Within AM05, Mn2AlGe (I4mm, tetragonal) is found to have a cell volume V (Z = 2) of 105.1 Å³ and a volume per atom of 13.14 Å³.